MACE-MPA-0 (machine-learned potential) predicts that Ba2SrHf3O9 (barium strontium hafnium oxide) (Cmmm, no. 65) has a unit-cell volume of 439.2 Å³ and a number of formula units Z of 2. BLYP predicts that A15 IrTi3 has a unit cell volume of 130.4 Å³, a number of formula units Z of 2 and a volume per atom of 16.30 Å³. r²SCAN gives TlLaMnO4 (thallium lanthanum manganese oxide) (P4/nmm, no. 129) a unit cell volume (14 atoms) of 211.0 Å³. r²SCAN gives NdGeSi (Imma, no. 74) a cell volume of 262.2 Å³, a number of formula units Z of 4 and a volume per atom of 21.85 Å³.